Q: What does LAK give for GeNiSiY6 [P-6, hexagonal] (remark: doubtful: it includes the strain energy of another functional's geometry)?
A: The Y6NiSi2–Y6NiGe2 mixing energy (P-62m endmembers as reference) is -0.810 meV atom⁻¹.